1. Li2MgSiTe4 (I-42m), [100] axis strained uniaxially by -1%: PBEsol ε(0) 8.6
2. AlBGa2N4 (P-42m): PBEsol ε(0) 10.3